{"formula": "BaCu4S4", "sg": "#87", "xc": "r²SCAN", "bulk modulus B_0 [GPa]": 77}
{"formula": "Ti4IrS8", "sg": "#12", "xc": "r²SCAN", "bulk modulus B_0 [GPa]": 85}